Calculated properties

Hg$_{2}$BeTe$_{3}$ (space group Cmc2$_{1}$), (100) surface plane
functional: band alignment in G0W0 (on r2SCAN's bands)
surface quasiparticle ionisation energy (IE) from G_0W_0: 5.77 eV
electron affinity χ of the lowest-energy surface from G_0W_0: 4.43 eV